First-principles data

compound & symmetry & system & method & median MFP of heat-carrying phonons [nm] & median velocity of the phonons responsible for heat conduction [km s⁻¹] & median lifetime of the phonons responsible for heat conduction [ps] \\
\hline
TiVO4 & C2/m, no. 12 & absolute temperature 600 K & r2SCAN+U & 17 & 3.7 & 3.6 \\
Sm3CuSiS7 & P63, no. 173 & absolute temperature 300 K & r2SCAN & 45 & 2.5 & 17 \\
Cs2NaFeF6 & Fm-3m, no. 225 & absolute temperature 300 K & r2SCAN+U & 23 & 2.1 & 8.0 \\
Ba3Ca2Si2N6 & C2/c, no. 15 & absolute temperature 600 K & r2SCAN & 12 & 2.4 & 5.0 \\
InAl3N4 & Cm, no. 8 & absolute temperature 600 K & r2SCAN & 97 & 4.0 & 27 \\
LaFeTeO6 & P-31c & at 600 K & r2SCAN+U & 9.4 & 2.6 & 3.4 \\
Ba3Sc2MoO9 & P-3m1, no. 164 & absolute temperature 300 K & r2SCAN & 22 & 3.0 & 6.1 \\
double perovskite Ba2CoMoO6 & - & absolute temperature 300 K & r2SCAN+U & 26 & 2.9 & 8.4 \\
BaSb & P-62m, no. 189 & absolute temperature 300 K & r2SCAN+rVV10 & 27 & 1.6 & 15 \\
MgTaNbO6 & P21212 & at 600 K & r2SCAN & 22 & 2.9 & 6.7 \\
CuHg2GaS4 & I-4 & at 300 K & r2SCAN & 30 & 1.6 & 15 \\
Ba3MgRu2O9 & P-3m1 & at 600 K & r2SCAN & 23 & 3.2 & 5.9 \\
Sr3CaIr2O9 & P21/c, no. 14 & absolute temperature 600 K & r2SCAN & 16 & 2.9 & 4.9 \\
LiYF4 & I41/a & at 600 K & r2SCAN & 13 & 2.8 & 3.8 \\
BaAl2TeO6 & C2/c, no. 15 & absolute temperature 600 K & r2SCAN & 7.5 & 2.7 & 3.1 \\
WMoSeS3 & P3m1 & at 300 K & r2SCAN+rVV10 & 250 & 3.0 & 55 \\
4H-ZnS & - & absolute temperature 600 K & r2SCAN & 130 & 2.7 & 44 \\